Calculated properties

| Formula | Symmetry | Theory | Onset of direct absorption at 1 per μm [eV] | Computed onset above band gap [eV] | Onset of direct absorption at 10 per μm [eV] | Direct absorption at 589 nm [per μm] | Efficiency of an ideal solar cell 0.5 μm thick by direct absorption [%] |
|---|---|---|---|---|---|---|---|
| monoclinic Gd2Te4O11 | C2/c | r2SCAN shifted to the HSE06 gap | 4.78 | 0.13 | 4.88 | 0.00 | 0.0 |